Computed values

1. cubic Laves phase ThOs₂: DFT-r2SCAN ΔHf -0.2 eV/atom
2. Mg₂O in P3̄m1: DFT-r2SCAN ΔHf -2.0 eV/atom
3. Na₂TaNbTe₄ in P6̄m2: r2SCAN+rVV10 ΔHf -0.7 eV/atom
4. HfSnO₄ in P4̄2₁m: DFT-HSE06 (remark: doubtful: it includes the strain energy of another functional's geometry) ΔHf -2.6 eV/atom
5. LaAgSeSO8 in P3m1: WC (remark: doubtful: it includes the strain energy of another functional's geometry) ΔHf -1.3 eV/atom
6. SnIr₃O₈ in Immm: DFT-r2SCAN ΔHf -1.1 eV/atom
7. RbKCuAs in P2₁/m: DFT-HSE06 ΔHf -0.4 eV/atom
8. La₄B₄ICl₄ in C2/m: r2SCAN+rVV10 ΔHf -1.7 eV/atom